DFT results

C15 TaV2 in Fd-3m, no. 227; r²SCAN; superconducting gap parameter Δ 2.4 meV; relative variation of the superconducting energy gap Δ 50 %; London magnetic penetration depth 89 nm; SC coherence length (ξ) 6.8 nm; γ (with electron-phonon mass enhancement) 33 mJ/(K² mol of formula units); sum of the spin-up and spin-down DOS at the Fermi energy 2.23 per eV per atom
NiSnS in P213; r²SCAN; real part of the dielectric function at 633 nm 7.4; ε_2 at 633 nm 20
GaSbO4 in Cmmm, holes; HSE06 + SOC; peak τ-scaled power factor σS²/τ at 300 K 4.8 ×10¹⁰ W/(m K² s); peak τ-scaled power factor σS²/τ at 600 K 14 ×10¹⁰ W/(m K² s); peak τ-scaled power factor σS²/τ at 900 K 26 ×10¹⁰ W/(m K² s)
orthorhombic Cu2SiS2Te in Imm2, no. 44; SevenNet-0 (machine-learned potential); maximum zone-centre vibrational frequency of the computational cell 485.4 cm^-1
Si, substitutional oxygen; r²SCAN with HSE06 band edges (remark: further charges may be stable); no. of unpaired e⁻ (charge 0) 0.00; no. of unpaired e⁻ (charge -1) 1
rhombohedral zinc iron rhodium oxide (Zn2FeRh3O8) in R-3m, no. 166; r²SCAN+U and HSE06; wavenumber of the highest-lying longitudinal polar phonon 657 cm^-1
CaInP in P4/nmm; r²SCAN+rVV10; average Bader volume per Ca atom 14.2 Å3; average Bader volume per In atom 28.3 Å3; average Bader volume per P atom 33.7 Å3
a-Hf0.8Zr0.2O2 in contact with Si; r²SCAN (remark: a learned potential made the glass; this method failed its lab check); dielectric film density 8.292 g/cm^3; ion-clamped dielectric constant of the insulator 4.254
TiNb3In in C2/m; r²SCAN; distance between nearest niobium atoms 2.64 Å; nearest-neighbour bond length d(Ti–Nb) 2.67 Å; distance between nearest indium atoms 2.89 Å
tetragonal MgPd12Ag3 intermetallic in P4/mmm, no. 123; r²SCAN; interband part of Im ε(ω) at a photon energy of 3 eV 9.8; interband part of Im ε(ω) at a photon energy of 5 eV 4.7
tetragonal niobium cobalt phosphide (NbCo3P2) in I4/mmm, no. 139; r²SCAN+rVV10; cell volume per atom 12 Å³/atom
Nb2Pd3Se8 in Pbam, F on Se's site, site 4h at 0.07 0.38 0.5; r²SCAN with HSE06 band edges; no. of unpaired e⁻ (charge +1) 0.00; no. of unpaired e⁻ (charge 0) 1; no. of unpaired e⁻ (charge -1) 0.00